Simulation summary

Rh2In2Sn (P-3m1)
functional: DFT (r2SCAN)
unit cell volume (Z = 1): 95.58 Å³

trigonal S4 Sn1 Ti1 (P3̄m1)
functional: PET-MAD-S 1.6+D3(BJ) (machine-learned potential)
unit-cell volume: 126.4 Å³
number of formula units Z: 1